Simulation summary

Task: estimate the PBEsol result for O8TaVY2 (#119).
Answer: volume of the conventional unit cell 331.5 Å³ and number of atoms in the cell 24

Task: estimate the MACE-MPA-0 (machine-learned potential) result for LaSb2 (#129).
Answer: volume of the conventional unit cell (Z = 2) 185.9 Å³

Q: What does PBEsol give for BaPd2Sb2Sc (#164)?
A: The volume of the conventional unit cell (6 atoms) is 142.6 Å³.

Task: estimate the r2SCAN+rVV10 result for Cs3VO4 (Imm2).
Answer: volume of the conventional unit cell (Z = 2) 368.8 Å³

Task: estimate the r2SCAN result for Co4Sc5Zr (#123).
Answer: volume of the conventional unit cell (Z = 1) 179.2 Å³

Q: What does HSE06+D3 give for AlAs8Cs8Ga3Li4 (#5)?
A: The volume of the conventional unit cell is 1288 Å³ and the number of formula units Z is 2.

Q: What does PET-OMat-S (machine-learned potential) give for BaEuAl8 (Cmmm)?
A: The volume of the conventional unit cell (Z = 2) is 450.9 Å³.

Q: What does HSE06 give for rhombohedral BiFeO3 (#161)?
A: The volume of the conventional unit cell (hexagonal axes) is 376.8 Å³ and the number of atoms in the cell is 30.

Q: What does r2SCAN give for O12Sc6W (#148)?
A: The volume of the conventional unit cell (hexagonal axes, 57 atoms) is 645.8 Å³ and the volume per atom is 11.33 Å³.

Q: What does r2SCAN give for GaLiS2 (#19)?
A: The volume of the conventional unit cell is 333.4 Å³, the number of formula units Z is 4 and the volume per atom is 20.84 Å³.

Q: What does optB88-vdW give for Hf4TaN4 (I4/m)?
A: The volume of the conventional unit cell is 225.7 Å³, the number of atoms in the cell is 18 and the volume per atom is 12.54 Å³.

Q: What does OFR2 give for La2Pt2Y3 (#2)?
A: The volume of the conventional unit cell is 193.5 Å³ and the number of formula units Z is 1.

Task: estimate the r2SCAN result for AlAuMg2 (#69).
Answer: volume of the conventional unit cell (16 atoms) 282.5 Å³

Task: estimate the PET-MAD-S 1.6 (machine-learned potential) result for C2Ge16PbSi (#6).
Answer: volume of the conventional unit cell (Z = 1) 426.3 Å³

Task: estimate the GFN1-xTB (tight binding) result for B4P2AsSb (R3m).
Answer: volume of the conventional unit cell (hexagonal axes, 24 atoms) 320.5 Å³

Task: estimate the HSE06 result for K2BaSbH (P4/mmm).
Answer: volume of the conventional unit cell (Z = 1) 157.6 Å³ and volume per atom 31.52 Å³